compound & symmetry & theory & unit cell volume (Z = 2) [Å³] & volume per atom [Å³] \\
\hline
monoclinic Nb2ZrVB3 & Cm & GGA-PBEsol & 186.3 & 13.31 \\